Calculated properties

Mn7In2O6 (C2/m)
functional: r2SCAN
unit cell volume: 414.0 Å³
number of formula units Z: 2

SrCaMg4Si2Sn2 (Amm2)
functional: BEEF-vdW
volume of the conventional unit cell (20 atoms): 504.2 Å³

Ga2AlB2Sb5 (R3m)
functional: SCAN+rVV10
unit-cell volume (hexagonal axes): 729.9 Å³
number of formula units Z: 3

MoSSe (Pm)
functional: PBE+D3(BJ)
conventional cell volume (12 atoms): 221.8 Å³
volume per atom: 18.48 Å³

Ca3EuO4 (R-3m)
functional: r²SCAN+rVV10
cell volume (hexagonal axes): 341.0 Å³
number of atoms in the cell: 24
volume per atom: 14.21 Å³

BaC7 (Cmmm)
functional: r2SCAN
volume of the unit cell: 399.4 Å³
number of formula units Z: 4

MgTiO3 (C2/m)
functional: MACE-MPA-0 (machine-learned potential)
unit cell volume: 239.4 Å³
number of atoms in the cell: 20

CdB2TiO6 (R-3)
functional: r²SCAN+rVV10
unit cell volume (hexagonal axes, Z = 3): 299.8 Å³
volume per atom: 9.992 Å³

CrV7O8 (C2/m)
functional: r²SCAN+U
conventional cell volume (Z = 2): 322.9 Å³
volume per atom: 10.09 Å³

SiSn (P-3m1)
functional: PBEsol
unit cell volume: 105.9 Å³
number of atoms in the cell: 4

RbPbBr3 (Cmcm)
functional: r²SCAN+rVV10
unit cell volume: 707.8 Å³
number of atoms in the cell: 20
volume per atom: 35.39 Å³

inverse Heusler Mn2CoSi (F-43m)
functional: PBE
unit cell volume: 177.4 Å³
number of atoms in the cell: 16

TaAl (Cmmm)
functional: PBEsol
cell volume (Z = 2): 65.47 Å³
volume per atom: 16.37 Å³

Ca6Zn5Al (Cmmm)
functional: r2SCAN
cell volume (24 atoms): 591.6 Å³

Lu2S3 (P21/m)
functional: PBEsol
volume of the conventional unit cell: 235.3 Å³
number of atoms in the cell: 10

FrLa(SeO4)2 (P-3)
functional: r2SCAN
cell volume V: 255.2 Å³
number of formula units Z: 1

Al2In6P2Sb5As (Cm)
functional: r2SCAN
unit cell volume (32 atoms): 968.7 Å³
volume per atom: 30.27 Å³

TaSi5C6 (P3m1)
functional: GFN1-xTB (tight binding)
cell volume: 140.6 Å³
number of atoms in the cell: 12

Cd3Hg2SeTe4 (Imm2)
functional: PBEsol
unit-cell volume: 661.5 Å³
number of formula units Z: 2

KTa7Mo2C9 (P4/mmm)
functional: r2SCAN
unit-cell volume (Z = 1): 232.6 Å³
volume per atom: 12.24 Å³

SeAsPO6F2 (P3)
functional: r²SCAN+D3(BJ)
unit cell volume: 147.9 Å³
number of atoms in the cell: 11

YBi7Au4O18 (P1)
functional: r2SCAN
unit-cell volume: 456.0 Å³
number of formula units Z: 1
volume per atom: 15.20 Å³

MgAg7BeIn23As16Se16 (P1)
functional: HSEsol
cell volume V: 1735 Å³
number of formula units Z: 1

CoNiGa2 (P4/mmm)
functional: r2SCAN
unit cell volume: 47.51 Å³
number of formula units Z: 1
volume per atom: 11.88 Å³

LaMg5In7 (Imm2)
functional: r2SCAN
unit cell volume: 635.4 Å³
number of formula units Z: 2
volume per atom: 24.44 Å³

MgCd2P2 (P-3m1)
functional: MACE-MPA-0 (machine-learned potential)
unit cell volume: 106.9 Å³
number of atoms in the cell: 5

Bi2SSe2 (Pnma)
functional: r2SCAN
cell volume: 561.0 Å³
number of atoms in the cell: 20
volume per atom: 28.05 Å³

SrAg2GeSi (I4mm)
functional: PBEsol
volume of the unit cell: 201.7 Å³
number of atoms in the cell: 10

α-ThSi2-type LaSi2
functional: GAM
remark: doubtful: it relaxed to a cell whose proportions differ from the given one's by over 8%
unit cell volume: 236.4 Å³
number of atoms in the cell: 12

WV2S5Te (Cm)
functional: HSE06+D3(BJ)
cell volume V: 318.1 Å³
number of atoms in the cell: 18

Pt2Ni2AgRu3 (I4mm)
functional: HSE06
volume of the unit cell: 215.5 Å³
number of atoms in the cell: 16

ZrAuHg4 (P6/mmm)
functional: PBEsol
unit cell volume: 121.9 Å³
number of atoms in the cell: 6